DFT results

formula  symmetry  system  theory  result  experiment
trigonal CeNiO₆U  P-31c  -  r2SCAN+U  effective density of states in the valence band at room temperature 7.7e+20 cm^-3; E(VB) − E(VB−1) in the spin channel of the valence-band maximum 0.00 eV; energy offset to the valence-band maximum of the other spin channel 0.22 eV  -
Al2AsBi  C222  -  PET-OMat-S (machine-learned potential)  bulk modulus B_0 49 GPa  -
BiSbTe3  R3m  interstitial P  r2SCAN+rVV10, against HSE06's band edges  donor depth below E_c 0.48 eV; acceptor ionization energy 0.16 eV; depth of the defect's deepest level from the nearer band edge 0.16 eV  -
tetragonal CdP₂Si  I-42d  (001) biaxial strain, ε = +1.5%  TASK  theoretical band gap 1.98 eV  unstrained CdP2Si (chalcopyrite, I-42d): band gap = 2.2 eV (298 K)
MgMoO4  P2/c  -  DFT-r2SCAN  E_above_hull 62 meV per atom; cohesive energy E_c 5.55 eV/atom; mass density 4.18 g/cm3  -
LiGaCl3  Pnma  -  DFT-r2SCAN  E_above_hull 0.0 meV per atom; cohesive energy E_c 3.24 eV/atom; mass density 2.69 g/cm3  -
cubic PtSnTa₆  Pm-3  -  DFT-r2SCAN  real part of the dielectric constant at a wavelength of 633 nm -2.8; Im(ε) at 633 nm 38  -
trigonal MnO₆Rb₂Te  P-31c  -  r2SCAN+U  E(VB) − E(VB−1) in the spin channel of the valence-band maximum 0.00 eV  -